DFT results

At the r2SCAN+rVV10 level, Cs2EuI2Cl2 [I4/mmm] shows a mean Bader charge (Cs) of 0.84 e, a mean Bader charge (Eu) of 1.53 e, a mean Bader charge (I) of -0.78 e and a mean Bader charge (Cl) of -0.82 e.
According to TM, LuNbCo₄ [F4̄3m, no. 216] has a density of states within about 0.2 eV of the Fermi level of 1.286 states/eV per atom.
According to r2SCAN+rVV10, the HoRh (110)/InBr (010) interface has a shortest distance across of 2.58 Å and an interface dipole of 0.46 eV.
At the r2SCAN + SOC level, MnPd₂Au [Fm3̄m, no. 225] shows an orbital moments (spins along c, Au) of 0.025 μB.
According to DFT-r2SCAN, MgHfZn17 [R3m] has a mean interband ε2 from 800 to 2500 nm of 68.
According to DFT-r2SCAN, IrPdZn₆ [Pmm2, no. 25] has a bulk modulus of 141 GPa.
According to DFT-r2SCAN, Co2NiGe2 [Pmma] has a magnetisation of 0.14 T and a spin polarisation at Fermi level of 6 %.
At the DFT-PBEsol level, Au5In [P-62m] shows a lowest optical phonon at the zone centre (negative if imaginary) of 49.34 cm⁻¹, a resistivity from phonons at 300 K (in the basal plane) of 8.898 μΩ cm, a resistivity from phonons at 300 K (along c) of 5.820 μΩ cm, an electron-phonon coupling constant λ of 0.366 and an electrons' mean free path at 300 K of 14.04 nm.
At the DFT-r2SCAN level, a neutral calcium vacancy in ordered Ba₁.₅Ca₀.₅Sn [Ibam, no. 72] (Ca-rich) shows a defect formation energy of 1.99 eV.
According to SCAN, Y2Ni4AlSi3 [P-4m2] (+1.6% biaxial strain in the (001) plane) (remark: doubtful) has a density of states within about 0.2 eV of the Fermi level of 0.493 states/eV per atom.
According to r2SCAN+rVV10, YSiTe₃ [P3̄1m, no. 162] (300 K) has a lattice thermal conductivity (a) of 4.5 W/(m K), a lattice thermal conductivity (b) of 4.5 W/(m K) and a lattice thermal conductivity (c) of 1.1 W/(m K).
According to DFT-PBEsol, InSnBi [P4̄3m, no. 215] has an energy of formation of 0.12 eV/atom.